Calculated properties

| Formula | Space group | Functional | Result |
|---|---|---|---|
| Y2CaTe2Se2 | P2/m | r²SCAN+rVV10 | rms displacement at 298 K (Ca, a) 0.113 Å; rms displacement at 298 K (Ca, b) 0.104 Å; rms displacement at 298 K (Ca, c) 0.095 Å; rms displacement at 298 K (Y, a) 0.090 Å; rms displacement at 298 K (Y, b) 0.089 Å; rms displacement at 298 K (Y, c) 0.105 Å |
| Sc2Cu2O5 | Pna21 | DFT (r2SCAN) | rms displacement at 298 K (Cu, a) 0.068 Å; rms displacement at 298 K (Cu, b) 0.096 Å; rms displacement at 298 K (Cu, c) 0.067 Å; rms displacement at 298 K (Sc, a) 0.070 Å; rms displacement at 298 K (Sc, b) 0.065 Å; rms displacement at 298 K (Sc, c) 0.071 Å |
| Ga2SiTe | I-42d | r²SCAN+rVV10 | rms displacement at 298 K (Ga, c) 0.104 Å; rms displacement at 298 K (Ga, perpendicular to c) 0.106 Å; rms displacement at 298 K (Si, c) 0.094 Å; rms displacement at 298 K (Si, perpendicular to c) 0.097 Å; rms displacement at 298 K (Te, c) 0.095 Å; rms displacement at 298 K (Te, perpendicular to c) 0.094 Å |
| Al2Ca4Si2O11 | C2 | DFT (r2SCAN) | rms displacement at 298 K (Si, a) 0.062 Å; rms displacement at 298 K (Si, b) 0.060 Å; rms displacement at 298 K (Si, c) 0.055 Å; rms displacement at 298 K (O, a) 0.089 Å; rms displacement at 298 K (O, b) 0.086 Å; rms displacement at 298 K (O, c) 0.082 Å |
| IrCs2Br4Cl2 | I4/mmm | r²SCAN+rVV10 | rms displacement at 298 K (Cl, c) 0.147 Å; rms displacement at 298 K (Cl, perpendicular to c) 0.179 Å |
| Ca2Pd3O8 | R-3m | DFT (r2SCAN) | rms displacement at 298 K (Ca, c) 0.080 Å; rms displacement at 298 K (Ca, perpendicular to c) 0.076 Å; rms displacement at 298 K (Pd, c) 0.070 Å; rms displacement at 298 K (Pd, perpendicular to c) 0.057 Å; rms displacement at 298 K (O, c) 0.083 Å; rms displacement at 298 K (O, perpendicular to c) 0.077 Å |
| melilite-type Be2Er2GeO7 | - | DFT (r2SCAN) | rms displacement at 298 K (Er, c) 0.066 Å; rms displacement at 298 K (Er, perpendicular to c) 0.064 Å; rms displacement at 298 K (Be, c) 0.067 Å; rms displacement at 298 K (Be, perpendicular to c) 0.071 Å; rms displacement at 298 K (Ge, c) 0.058 Å; rms displacement at 298 K (Ge, perpendicular to c) 0.056 Å |
| Rb2SnI6O18 | R-3 | DFT (r2SCAN) | rms displacement at 298 K (O, c) 0.130 Å; rms displacement at 298 K (O, perpendicular to c) 0.130 Å |
| wolframite-type iron(III) niobate | - | r²SCAN+U | rms displacement at 298 K (Fe, a) 0.066 Å; rms displacement at 298 K (Fe, b) 0.070 Å; rms displacement at 298 K (Fe, c) 0.064 Å; rms displacement at 298 K (Nb, a) 0.062 Å; rms displacement at 298 K (Nb, b) 0.061 Å; rms displacement at 298 K (Nb, c) 0.057 Å |
| cadmium phosphite (CdHPO3) | R-3 | DFT (r2SCAN) | rms displacement at 298 K (Cd, c) 0.094 Å; rms displacement at 298 K (Cd, perpendicular to c) 0.100 Å; rms displacement at 298 K (H, c) 0.166 Å; rms displacement at 298 K (H, perpendicular to c) 0.169 Å; rms displacement at 298 K (P, c) 0.090 Å; rms displacement at 298 K (P, perpendicular to c) 0.088 Å |
| CaPd(BO3)2 | R-3 | DFT (r2SCAN) | rms displacement at 298 K (Ca, c) 0.074 Å; rms displacement at 298 K (Ca, perpendicular to c) 0.082 Å; rms displacement at 298 K (Pd, c) 0.063 Å; rms displacement at 298 K (Pd, perpendicular to c) 0.051 Å; rms displacement at 298 K (B, c) 0.079 Å; rms displacement at 298 K (B, perpendicular to c) 0.066 Å |
| IrFeZnO6 | P-31c | r²SCAN+U | rms displacement at 298 K (Zn, c) 0.092 Å; rms displacement at 298 K (Zn, perpendicular to c) 0.093 Å; rms displacement at 298 K (Fe, c) 0.082 Å; rms displacement at 298 K (Fe, perpendicular to c) 0.073 Å; rms displacement at 298 K (Ir, c) 0.072 Å; rms displacement at 298 K (Ir, perpendicular to c) 0.065 Å |
| Cu2YLaO2S2 | P4mm | DFT (r2SCAN) | rms displacement at 298 K (O, c) 0.093 Å; rms displacement at 298 K (O, perpendicular to c) 0.075 Å; rms displacement at 298 K (S, c) 0.093 Å; rms displacement at 298 K (S, perpendicular to c) 0.098 Å |
| Ag2BaO4 | I41/a | DFT (r2SCAN) | rms displacement at 298 K (Ag, c) 0.065 Å; rms displacement at 298 K (Ag, perpendicular to c) 0.082 Å; rms displacement at 298 K (Ba, c) 0.085 Å; rms displacement at 298 K (Ba, perpendicular to c) 0.093 Å; rms displacement at 298 K (O, c) 0.082 Å; rms displacement at 298 K (O, perpendicular to c) 0.104 Å |
| SnMnCu2Te4 | I-42m | r²SCAN+rVV10 | rms displacement at 298 K (Te, c) 0.114 Å; rms displacement at 298 K (Te, perpendicular to c) 0.116 Å |
| monoclinic strontium metaniobate | - | DFT (r2SCAN) | rms displacement at 298 K (O, a) 0.080 Å; rms displacement at 298 K (O, b) 0.082 Å; rms displacement at 298 K (O, c) 0.082 Å |